| crystal | space group | theory | unit-cell volume (Z = 1) [Å³] |
|---|---|---|---|
| monoclinic tantalum vanadium sulfide TaVS<sub>5</sub> | Pm | DFT-PBE | 155.4 |